DFT results

We ran r2SCAN+rVV10 on amorphous C94H6 (mass density 3.468 g cm⁻³) (remark: a learned potential made the glass; the glass is under strong stress) and found that its calculated pressure is 35.5 GPa.